Calculated properties

Formula & Space group & System & Method & Result \\
\hline
cubic TlFeC$_3$O$_4$N & P2$_1$3, #198 & - & r2SCAN & convex hull distance ΔE$_{hull}$ 450 meV/atom; E$_{coh}$ per atom 5.13 eV per atom; ρ 3.58 g/cm^3; E$_{form}$ (SOC) -0.537 eV per atom \\
monoclinic Sc$_3$Cu$_2$Ga$_4$ & C2/m, #12 & - & r2SCAN & Cu–Ga nearest-neighbor distance 2.41 Å; Sc–Ga nearest-neighbor distance 2.82 Å; Sc–Cu nearest-neighbor distance 2.86 Å \\
tetragonal SrZnSbF & P4/nmm, #129 & electrons as charge carriers & HSE06 with spin–orbit coupling & S at carrier concentration 1e+18 cm⁻³ and T = 600 K -253 uV/K; S at carrier concentration 1e+19 cm⁻³ and T = 600 K -252 uV/K; S at carrier concentration 1e+20 cm⁻³ and T = 600 K -78 uV/K \\
orthorhombic V$_2$PtN & Cmcm, #63 & - & r2SCAN & Fermi-level DOS including spin-orbit effects 0.70 per eV per atom; E$_{coh}$ with spin-orbit coupling 5.74 eV per atom \\
GdUTe6 & Amm2 & - & r²SCAN+rVV10 & absolute value of the spin moment μ$_S$ at the Gd site (SOC included) 7.04 μB; absolute value of the spin moment μ$_S$ at the U site (SOC included) 2.39 μB; total spin moment M$_{spin}$ with spin–orbit coupling (SOC) 2.40 μB per formula unit \\
CsRbBeCl4 & P21/m & - & r²SCAN+rVV10 & Be–Cl nearest-neighbor distance 2.02 Å; Rb–Cl nearest-neighbor distance 3.19 Å; Cs–Cl nearest-neighbor distance 3.50 Å \\
TeO2 & Ima2 & holes & HSE06 with spin–orbit coupling & S at carrier concentration 1e+18 cm⁻³ and T = 900 K 782 uV/K; S at carrier concentration 1e+19 cm⁻³ and T = 900 K 583 uV/K; S at carrier concentration 1e+20 cm⁻³ and T = 900 K 385 uV/K; S at carrier concentration 1e+21 cm⁻³ and T = 900 K 190 uV/K \\
cubic V$_2$MnFe & Fm-3m, #225 & - & r2SCAN & compression modulus 112 GPa \\
rhombohedral BaPuCl$_6$ & R-3, #148 & - & r²SCAN+U & net magnetization 0.18 T \\
ScB$_2$ on top of SiGe(100) & - & - & r2SCAN & interfacial energy σ 1.29 J m⁻² \\
Ge2ON2 & Cmc21 & at 600 K & r2SCAN & median mean free path Λ of thermal energy carriers 88 nm; thermal-conductivity-weighted median phonon group velocity 3.7 km/s; median phonon lifetime (heat-carrying modes) 22 ps \\
amorphous silicon lanthanum aluminum oxide (Si$_{0.56}$La$_{0.3}$Al$_{0.14}$O$_{1.78}$) & - & - & a learned potential & mass density 3.654 g/cm^3; number density 68.210 atoms/nm³; cation coordination number (average) 4.945 \\